Computed values

Formula	Space group	Functional	Remark	Result
Ba2BiO4	P1	r²SCAN with spin–orbit coupling	The undoped crystal's own electrons and holes change the coefficient by 10 μV/K or more up to 10¹⁹ per cm³ at 300 K, up to 10²⁰ at 600 K and up to 10²⁰ at 900 K, and the second set's often at heavier doping and lower temperature too. Those values, of which some even have their sign reversed, hang on the gap, and on giving electrons and holes the same relaxation time. r2SCAN usually makes a gap too narrow. HSE06 gives these bands a gap of 0.59 eV	undoped conductivity over relaxation time (best conducting, 300 K) 0.11 ×10¹⁸ per Ω m s; undoped conductivity over relaxation time (best conducting, 600 K) 2.2 ×10¹⁸ per Ω m s; undoped conductivity over relaxation time (best conducting, 900 K) 6.9 ×10¹⁸ per Ω m s; undoped conductivity over relaxation time (second, 300 K) 0.11 ×10¹⁸ per Ω m s; undoped conductivity over relaxation time (second, 600 K) 2.1 ×10¹⁸ per Ω m s; undoped conductivity over relaxation time (second, 900 K) 6.5 ×10¹⁸ per Ω m s
ordered Ta0.3Nb0.7	C2/m	r²SCAN	-	states at the Fermi level 1.33 per eV per atom